Simulation summary

1. Li₃MoN₃ (space group Cmc2₁, #36): HSE06 unit-cell volume (Z = 4) 319.8 Å³
2. LaYMn₂Os₂P₄ (space group C222, #21): r²SCAN unit cell volume 319.1 Å³, number of atoms in the cell 20
3. ThMn12-type LuTiFe₁₁ (space group Imm2, #44): PBE volume of the conventional unit cell (26 atoms) 332.8 Å³
4. LuNi2 Laves phase (space group Fd-3m): optPBE-vdW unit cell volume 357.4 Å³, number of atoms in the cell 24, volume per atom 14.89 Å³
5. Mo (space group Im3̄m, #229): PBE unit cell volume 31.72 Å³, number of atoms in the cell 2
6. stishovite (SiO2) (space group P42/mnm): SevenNet-0 (machine-learned potential) cell volume V (Z = 2) 48.21 Å³
7. Mg₂Ti₂Au₂AgZn (space group P4̄m2, #115): rVV10 conventional cell volume (Z = 1) 139.8 Å³, volume per atom 17.47 Å³
8. Cd₂Zn₆SeSTe₆ (space group Cm, #8): Stillinger-Weber (force field) unit cell volume 891.0 Å³, number of formula units Z 2
9. Rb₄HCl₃ (space group P4/mmm, #123): PBE cell volume V (Z = 1) 284.9 Å³
10. As₃AlN₃P (space group P3m1, #156): MACE-MPA-0 (machine-learned potential) cell volume V 146.6 Å³, number of formula units Z 1
11. Mg5Cd3C4 (space group P-43m): r²SCAN volume of the unit cell (12 atoms) 172.0 Å³, volume per atom 14.33 Å³
12. TlTaS₃ (space group Pnma, #62): r2SCAN+rVV10 volume of the conventional unit cell 459.8 Å³, number of formula units Z 4
13. KAlO2 (space group Pna21): r²SCAN cell volume 232.5 Å³, number of formula units Z 4
14. SrB₆ (space group Pm3̄m, #221): r²SCAN unit cell volume (7 atoms) 73.43 Å³, volume per atom 10.49 Å³
15. rock-salt LaSe: PET-OMAD-S (machine-learned potential) unit cell volume 218.2 Å³, number of formula units Z 4
16. Si₅GeN₈ (space group Pm, #6): MACE-MPA-0 (machine-learned potential) unit cell volume 152.7 Å³, number of atoms in the cell 14
17. Ca2SnGeF8 (space group P4mm): r2SCAN+rVV10 cell volume V 164.8 Å³, number of atoms in the cell 12
18. La₂ZnAl₃ (space group R3̄m, #166): PET-MAD-S 1.6 (machine-learned potential) cell volume V (hexagonal axes) 396.8 Å³, number of atoms in the cell 18, volume per atom 22.04 Å³
19. Ga6Se5S (space group P3m1): LDA unit-cell volume (Z = 1) 275.8 Å³, volume per atom 22.99 Å³
20. HfIr2Cu (space group I4/mmm): PET-OMat-S (machine-learned potential) volume of the unit cell 122.6 Å³, number of atoms in the cell 8
21. Be₂NiZnAl₂ (space group Pm, #6): PBE unit cell volume (12 atoms) 159.6 Å³
22. Cs₂PbGeBr₆ (space group Fm3̄m, #225): PET-OMat-S (machine-learned potential) unit-cell volume (40 atoms) 1566 Å³
23. ScCoRh (space group Imma): PET-OMat-S (machine-learned potential) volume of the unit cell 180.9 Å³, number of formula units Z 4, volume per atom 15.07 Å³
24. Mg2VBr6 (space group C2/m): r2SCAN+U+rVV10 volume of the unit cell (Z = 2) 472.9 Å³, volume per atom 26.27 Å³
25. AgCuSnBi (space group P3m1, #156): PBEsol conventional cell volume 86.90 Å³, number of atoms in the cell 4
26. NaLiGa2Te4 (space group P-42c): PBEsol cell volume (16 atoms) 501.0 Å³, volume per atom 31.31 Å³
27. KTeCl6 (space group C2/c): r2SCAN+rVV10 unit cell volume (Z = 4) 918.1 Å³
28. Cs₅AuP₂ (space group R3̄m, #166): HSE06 unit-cell volume (hexagonal axes) 926.3 Å³, number of formula units Z 3
29. SrMg2AsSb (space group P3m1): PBEsol+D3 volume of the conventional unit cell 131.9 Å³, number of atoms in the cell 5
30. Cs₃GaPb₄ (space group Cmcm, #63): r²SCAN cell volume V 1582 Å³, number of atoms in the cell 32
31. CrAu₈ (space group I4/mmm, #139): r²SCAN cell volume 311.9 Å³, number of formula units Z 2
32. BaRhPdBi₂ (space group P2₁/m, #11): SevenNet-0 (machine-learned potential) unit cell volume (Z = 2) 264.2 Å³, volume per atom 26.42 Å³